Formula; Space group; Theory; Result
CaHfTaIr2; I-4m2, No. 119; r²SCAN; "hull distance 10 meV/atom; E_coh per atom 6.85 eV/atom; D(E_F) 0.56 per eV per atom; bare Sommerfeld coefficient 6.65 mJ/(mol K²); density 12.29 g/cm3; E_form (SOC) -0.728 eV/atom"
La3Pd4Ga2; C2/m, No. 12; r²SCAN; "hull distance 41 meV/atom; E_coh per atom 4.61 eV/atom; D(E_F) 0.59 per eV per atom; bare Sommerfeld coefficient 12.51 mJ/(mol K²); density 8.15 g/cm3"
Sc3PSe2; C2/m, No. 12; r²SCAN; "hull distance 1 meV/atom; E_coh per atom 5.28 eV/atom; D(E_F) 0.47 per eV per atom; bare Sommerfeld coefficient 6.72 mJ/(mol K²); density 4.50 g/cm3"
Li8Sm7Ge10; Cmmm, No. 65; r²SCAN; "hull distance 0.0 meV/atom; D(E_F) 0.15 per eV per atom; bare Sommerfeld coefficient 8.8 mJ/(mol K²); density 6.17 g/cm3"
NbRhB3; Cmcm, No. 63; r²SCAN; "hull distance 0.0 meV/atom; E_coh per atom 6.73 eV/atom; D(E_F) 0.23 per eV per atom; bare Sommerfeld coefficient 2.70 mJ/(mol K²); density 8.05 g/cm3"
RbAu4In6; P-6m2, No. 187; r²SCAN; "hull distance 4 meV/atom; E_coh per atom 2.95 eV/atom; D(E_F) 0.32 per eV per atom; bare Sommerfeld coefficient 8.1 mJ/(mol K²); density 9.99 g/cm3; E_form (SOC) -0.333 eV/atom"
MnI2Br5; I4, No. 79; r2SCAN+rVV10; "hull distance 96 meV/atom; E_coh per atom 2.13 eV/atom; D(E_F) 0.26 per eV per atom; bare Sommerfeld coefficient 4.88 mJ/(mol K²); density 4.42 g/cm3; E_form (SOC) -0.413 eV/atom"
ordered InSb0.125As0.875; F-43m, No. 216; r2SCAN+rVV10; "hull distance 12 meV/atom; E_coh per atom 3.17 eV/atom; D(E_F) 0.002 per eV per atom; bare Sommerfeld coefficient 0.008 mJ/(mol K²); density 5.62 g/cm3; E_form (SOC) -0.330 eV/atom"